Calculations on MoCu (space group Pmma) with optB86b-vdW yield a unit cell volume (Z = 2) of 54.66 Å³.